Calculated properties

r²SCAN run on AgAuCuSbTe₄ (space group P222, No. 16) finished: volume = 27.3 Å³ per atom
r²SCAN run on Ti3Cr3Ge2Si (space group P-62m) finished: density = 5.96 g/cm³, energy above competing phases = -6 meV/atom, cohesive energy = 4.61 eV/atom, states at Fermi level = 0.38 per eV per atom
r²SCAN run on MgNi₆Ge₆ (space group P6/mmm, No. 191) finished: plasma frequency = 3.92 eV, rms Fermi velocity = 3.61 ×10⁵ m/s, resistivity times mean free path = 13.2 ×10⁻¹⁶ Ω m², lowest plasma frequency = 3.08 eV, highest plasma frequency = 5.21 eV, resistivity times mean free path along best axis = 7.89 ×10⁻¹⁶ Ω m²
r²SCAN run on La₂Zn₆Ge₃ (space group P6̄2m, No. 189), P at infinite dilution (remark: it replaces Ge; with a chemical potential of -0.32 eV for the replaced atom) finished: heat of solution from its element = -0.57 eV
r²SCAN run on Q-phase NaNbO₃ finished: electron mass (along a) = 0.40 m_e, electron mass (along c) = 0.79 m_e, electron mass (along b) = 0.93 m_e
r²SCAN run on CaCrRhP₂ (space group I4̄m2, No. 119) finished: electrons per atom (filled shells, Cr 3d) = 5.2, band centre from the Fermi level (filled shells, Cr 3d) = -2.28 eV, electrons per atom (filled shells, Rh 4d) = 8.4, band centre from the Fermi level (filled shells, Rh 4d) = -3.37 eV, electrons per atom (filled shells, P 3p) = 3.8, band centre from the Fermi level (filled shells, P 3p) = -4.79 eV
r²SCAN run on Zr₂TaRh(110) surface (space group P4/mmm, No. 123), 4.6 Å thick film finished: surface energy = 1.76 J/m²
r2SCAN+rVV10 with HSE06 band edges run on Ba₂SrAs₄ (space group Fdd2, No. 43), C dopant on an As site, site 16b, x/a = 0.08, y/b = 0, z/c = 0.01 finished: emission width at 300 K (hole capture at charge -1) = 0.33 eV